Crystal  Space group  Functional  Interband ε2 (3 eV)  Interband ε2 (5 eV)
SrPt2CuGa  I-4m2  r2SCAN  12  4.9